DFT results

- Rb2Ti(IO3)6 (space group R-3, No. 148): r2SCAN mean electron effective mass 4.10 m_e
- strontium silver platinum oxide Sr3AgPtO6 (space group R-3c, No. 167): r2SCAN volume 14.2 Å³/atom
- Ta-Nb-Rh compound Ta6Nb5Rh (space group Immm, No. 71): r2SCAN computed band gap with spin-orbit coupling 0.00 eV
- KTa0.25Sb0.75O3/KTaO3 on SrTiO3(001): a dielectric-dependent hybrid with spin–orbit coupling hole barrier from the first layer into the second -0.362 eV, computed first layer's gap 3.58 eV, computed second layer's gap 3.85 eV
- Mn-Bi compound MnBi2 (space group P-3m1, No. 164): r²SCAN+rVV10 formation energy 0.13 eV/atom
- monazite-type CaSeO4, at 300 K: r2SCAN lattice thermal conductivity (a) 1.7 W/(m K), lattice thermal conductivity (b) 1.6 W/(m K), lattice thermal conductivity (c) 1.7 W/(m K)
- Mg2SCl2 (space group P-3m1, No. 164): r2SCAN r2SCAN gap without the coupling 4.70 eV
- Mg2Cd3ZnO6 (space group C2): MACE-MPA-0 (machine-learned potential) lowest optical phonon at the zone centre (negative if imaginary) 55.90 cm⁻¹
- Sr3BN3 (space group P4/mmm, No. 123), antisite boron on the nitrogen sublattice (B(N)), site 2g at 0 0 0.34: r²SCAN with HSE06 band edges (remark: further charges may be stable) zero phonon line (hole capture at charge -2) 0.84 eV, relaxation energy (hole capture at charge -2) 0.44 eV, mean phonon energy (hole capture at charge -2) 76 meV, lower bound on the Huang Rhys factor (hole capture at charge -2) 5.9, classical barrier to nonradiative capture (hole capture at charge -2) 0.09 eV
- Ge5Te2 (space group P-3m1, No. 164): r²SCAN+rVV10 (remark: with most of the surface rearranged) mean surface energy of the equilibrium shape 0.36 J/m², share of the equilibrium shape on its main form of face 50 %, flatness of the equilibrium shape 2.23, elongation of the equilibrium shape 1, sphericity of the equilibrium shape 0.82, formation energy of a 5 nm particle 0.144 eV per atom
- Ag2AuSnSe4 (space group I-42m): r²SCAN+rVV10 reflectance (450 nm) 22 %, reflectance (550 nm) 17 %, reflectance (633 nm) 28 %, reflectance (650 nm) 29 %
- La-Ni-Sn compound La2NiSn3 (space group Cm, No. 8): r2SCAN width of hyperbolic range 0.00 eV, mean interband ε2 from 800 to 2500 nm 41
- BaMg3Au2 (space group P6/mmm): r2SCAN electrons per atom (filled shells, Ba 5p) 6.0, band centre from the Fermi level (filled shells, Ba 5p) -13.81 eV, electrons per atom (filled shells, Au 5d) 9.8, band centre from the Fermi level (filled shells, Au 5d) -4.85 eV
- C19H17NS (space group P-1, No. 2): r²SCAN+rVV10 energy above hull 176 meV/atom, cohesive energy 5.10 eV/atom, density 1.38 g/cm³
- strontium gallium nitride Sr3Ga3N5 (space group P-1, No. 2): r2SCAN formation energy -0.76 eV/atom
- francium sulfide FrS3 (space group P-1, No. 2): r²SCAN+rVV10 mean Bader basin volume (Fr) 41.3 Å³, mean Bader basin volume (S) 28.1 Å³